When rhombohedral VMn$_5$Si$_2$ (R$\bar{3}$m, No. 166) is calculated with r2SCAN + spin-orbit coupling, the orbital moment of V for c-axis magnetisation is -0.006 μB and the μ$_{orb}$ of V (spins ∥ a) is -0.007 μB.